Computed values

According to r²SCAN, Na$_2$ZnSnSeTe$_3$ (Cm, No. 8) has a mean Na-site bond distance (CN = 4) of 3.000 Å. At the AM05 level, Ca$_2$Ir$_4$ZnSi$_3$ (P$\bar{4}$m2, No. 115) shows a density of states within about 0.2 eV of the Fermi energy of 0.315 states/eV per atom. At the PBEsol level, Ba$_4$NiAgO$_8$ (Cmmm, No. 65) (+2% uniaxial strain along [100], other dimensions held) shows a density of states within about 0.4 eV of the Fermi energy of 0.770 states/eV per atom, a spin polarization ratio near the Fermi energy of -20.16 %, a max. atomic spin moment m$_s$ of 0.297 μ_B, a strain energy per atom of 2.660 meV/atom and a tension-positive uniaxial stress of 3.173 GPa. At the r²SCAN level, LaCu$_2$Sn (P6$_3$/mmc, No. 194) shows a mean Bader basin volume V$_{Bader}$ of La of 22.1 Å^3, a mean Bader basin volume V$_{Bader}$ of Cu of 17.5 Å^3 and a mean Bader basin volume V$_{Bader}$ of Sn of 26.2 Å^3.